DFT results

DFT (PBEsol) gives orthorhombic MnCoSi (space group Pnma) a phonon-limited resistivity at 300 K of 56.0 μΩ cm. r²SCAN+rVV10 predicts that a hexagonal cadmium sulfide (11-20)/tetragonal Ba2HfS4(001) stack has a work of separation of 0.868 J/m², a shortest distance across of 2.64 Å and an interface dipole of 2.11 eV. DFT (r2SCAN) predicts that SrCoOSe (space group P63mc) has a largest spin moment within a sphere of 2.17 μB and a best other order less best altermagnet of -22 meV per magnetic atom. TASK gives Pd3V2S8 (space group P-3m1) a mean electron effective mass of 0.83 m_e. DFT (r2SCAN) predicts that Sc4Ag3Au2 (space group P-3m1) has a mean Bader basin volume (Sc) of 11.8 Å³, a mean Bader basin volume (Ag) of 23.3 Å³ and a mean Bader basin volume (Au) of 29.1 Å³. r²SCAN+U predicts that CuZnNiF6 (space group P42nm) has a nearest neighbours (Cu–F) of 1.93 Å, a nearest neighbours (Ni–F) of 1.96 Å and a nearest neighbours (Zn–F) of 1.97 Å. r²SCAN+SOC predicts that p-type carriers in TbPdAs (space group Pnma) (remark: The undoped crystal's own electrons and holes change the coefficient by 10 μV/K or more up to 10¹⁹ per cm³ at 300 K, up to 10²⁰ at 600 K and up to 10²⁰ at 900 K, and the second set's often at heavier doping and lower temperature too. Those values, of which some even have their sign reversed, hang on the overlap, and on giving electrons and holes the same relaxation time. r2SCAN can close a real gap. In the DFT code and without spin-orbit coupling, HSE06 gives these bands no gap) has a Seebeck coefficient at 900 K (doping 1e+18 per cm³) of -21 μV/K, a Seebeck coefficient at 900 K (doping 1e+19 per cm³) of -14 μV/K, a Seebeck coefficient at 900 K (doping 1e+20 per cm³) of 40 μV/K and a Seebeck coefficient at 900 K (doping 1e+21 per cm³) of 56 μV/K. HSE06+SOC predicts that CuIn4SbS8 (space group R3m) has a undoped Seebeck coefficient (a, 300 K) of -345 μV/K, a undoped Seebeck coefficient (a, 600 K) of -170 μV/K, a undoped Seebeck coefficient (a, 900 K) of -122 μV/K, a undoped Seebeck coefficient (c, 300 K) of -360 μV/K, a undoped Seebeck coefficient (c, 600 K) of -181 μV/K and a undoped Seebeck coefficient (c, 900 K) of -133 μV/K. DFT (r2SCAN) predicts that SrLaON (space group R3m) (temp. 600 K) has a cubic forces at classical thermal displacements percent of harmonic of 21, a four phonon percent of heat carrying phonons scattering of 18 and a tunnelling percent of conductivity of 12. r²SCAN with HSE06 band edges gives an O self-interstitial in BiInO3 (space group Pna21) (in the growth limit that most favours this defect) a formation energy with Fermi level at valence band top (charge +3) of 0.21 eV, a formation energy with Fermi level at valence band top (charge 0) of 2.57 eV and a formation energy with Fermi level at valence band top (charge -2) of 5.43 eV. DFT (r2SCAN) gives Cu2Ru3O8 (space group C2/m) a rms displacement at 298 K (O, a) of 0.080 Å, a rms displacement at 298 K (O, b) of 0.071 Å and a rms displacement at 298 K (O, c) of 0.074 Å. HSE06+SOC predicts that P-Cu2MoS4 has a undoped Seebeck coefficient (900 K) of 177 μV/K. DFT (r2SCAN) predicts that the F interstitial in FeIr2 (space group Immm) has a binding energy of one added F atom of -1.14 eV, a volume that one added F atom takes up of 13.9 Å³ and a change of the cell's net moment with one F atom added of 2.41 μB. r²SCAN+rVV10 gives C13H10ClNO (space group P-1) a quadrupole coupling size (N) of 3.63 MHz, a highest NQR line (N) of 2.96 MHz, a field gradient Vzz (Cl) of 34.6 ×10²¹ V/m², a field gradient's asymmetry (Cl) of 0.10, a quadrupole coupling size (Cl) of 68.3 MHz and a highest NQR line (Cl) of 34.2 MHz. r²SCAN+SOC gives p-type carriers in LaPt2B (space group P6222) (remark: The undoped crystal's own electrons and holes change the coefficient by 10 μV/K or more up to 10²¹ per cm³ at 300 K, up to 10²¹ at 600 K and up to 10²¹ at 900 K, and the second set's often at heavier doping and lower temperature too. Those values, of which some even have their sign reversed, hang on the overlap, and on giving electrons and holes the same relaxation time. r2SCAN can close a real gap. HSE06 gives these bands no gap) a Seebeck coefficient at 300 K (doping 1e+18 per cm³) of 0 μV/K, a Seebeck coefficient at 300 K (doping 1e+19 per cm³) of 0 μV/K, a Seebeck coefficient at 300 K (doping 1e+20 per cm³) of 0 μV/K and a Seebeck coefficient at 300 K (doping 1e+21 per cm³) of 0 μV/K. DFT (r2SCAN) gives Rh4Si3P (space group Pm) a unscreened plasma energy of free electrons of 3.45 eV, a least unscreened plasma energy over polarisations of 1.74 eV, a lowest plasmon of 21.04 eV, a sunlight absorbed by an opaque piece of 55 %, a daylight through a 10 nm film of 23 % and a width of hyperbolic range of 0.51 eV. DFT (r2SCAN) predicts that delta-VPO5 (+2% strain along the [001] axis, no transverse cell relaxation) has a static dielectric constant of 11.2. r²SCAN+rVV10 gives CaYTeSe (space group R3m) a states at the Fermi level per eV per atom of its element (Ca 3d) of 0.32, a states at the Fermi level per eV per atom of its element (Y 4d) of 1.03, a states at the Fermi level per eV per atom of its element (Te 5s) of 0.004, a states at the Fermi level per eV per atom of its element (Te 5p) of 0.072 and a states at the Fermi level per eV per atom of its element (Se 4p) of 0.058. DFT (r2SCAN) predicts that Hf4C3O (space group Cmmm) has a bulk modulus of 242 GPa. r²SCAN+rVV10 gives amorphous Zr–Ti–Nb–Te–O (21.1 at.% Zr, 2.6 at.% Ti, 2 at.% Nb, 7.3 at.% Te and 67 at.% O) (remark: a learned potential made the glass) a harmonic heat capacity (500 K) of 0.527 J/(g K) and a harmonic heat capacity (600 K) of 0.544 J/(g K). DFT (r2SCAN) gives Ti3Zr (space group Pmm2) a formation energy of 0.05 eV/atom. DFT (r2SCAN) gives Cu8As (space group I4/mmm) an interband ε2 (0.5 eV) of 74, an interband ε2 (0.75 eV) of 85, an interband ε2 (1 eV) of 54, an interband ε2 (1.25 eV) of 30, an interband ε2 (1.5 eV) of 18 and an interband ε2 (2 eV) of 11. r²SCAN+rVV10 gives a scheelite hafnium germanate (001)/hexagonal cadmium sulfide (11-20) stack a work of separation of 0.603 J/m², a shortest distance across of 2.30 Å and an interface dipole of 0.249 eV. DFT (r2SCAN) gives Sc12Co5Ga (space group Immm) an elastic constant (C44) of 37.5 GPa, an elastic constant (C55) of 40.2 GPa and an elastic constant (C66) of 39.4 GPa. r²SCAN shifted to the HSE06 gap gives Ag2Mn2GeS6 (space group C2/m) a refractive index at long wavelengths of 3.46, an electronic permittivity of 12.0, a refractive index at 589 nm of 3.14, a birefringence at long wavelengths of 0.581, a birefringence at 589 nm of 1.182 and an onset of direct absorption at 1 per μm of 1.07 eV. r²SCAN+rVV10 gives amorphous Sn–Ga–Si–O (19.1 at.% Sn, 8.7 at.% Ga, 7 at.% Si and 65.2 at.% O) (remark: a learned potential made the glass) a mean Born charge (Ga) of 3.10 e, a mean Born charge (O) of -1.96 e, a mean Born charge (Si) of 3.38 e and a mean Born charge (Sn) of 4.05 e. r²SCAN+rVV10 shifted to the HSE06 gap gives SrAg2SnSe4 (space group I222) a refractive index at 589 nm (along a) of 3.24, a refractive index at 589 nm (along b) of 3.30 and a refractive index at 589 nm (along c) of 2.83. r²SCAN+D3(BJ) gives Nb2ZnCl6 (space group C2/m) a density of 4.159 g/cm³, a mean distance to the nearest neighbour of 2.438 Å, a lattice constant a of 13.86 Å, a lattice constant b of 3.350 Å, a lattice constant c of 8.459 Å and a β of the conventional cell of 109.4 °. DFT (r2SCAN) predicts that wurtzite BAs (space group P63mc) (external pressure of 16 GPa) has a lowest optical phonon at the zone centre (negative if imaginary) of 135.4 cm⁻¹, a mean lattice thermal conductivity at 300 K of 1201 W/(m K), a lattice thermal conductivity across the c axis at 300 K of 1280 W/(m K), a lattice thermal conductivity along the c axis at 300 K of 1044 W/(m K) and a mean lattice thermal conductivity at 300 K with a single isotope of each element of 1376 W/(m K). In the lab, BAs (zincblende, F-43m) at ambient pressure shows a thermal conductivity of 11.4 W/(cm K), or 1140 W/(m K), a thermal conductivity of 1160 W/(m K) (single crystal, 298 K, natural boron, highest of many spots, time-domain thermoreflectance) and a thermal conductivity of 1300 W/(m K) (single crystal, 298 K, nearly defect-free). optB86b-vdW gives Sn2Cd3SSe4 (space group Imm2) a mean electron effective mass of 0.34 m_e. r²SCAN with HSE06 band edges gives a missing O atom in tetragonal scheelite LuNbO4 (remark: further charges may be stable) an emission width at 300 K (hole capture at charge +1) of 0.65 eV. a fit to the RPA's screening (on r²SCAN's bands) gives AlSiO3 (space group P-31m) an inverse range of the screening of 1.43 Å⁻¹.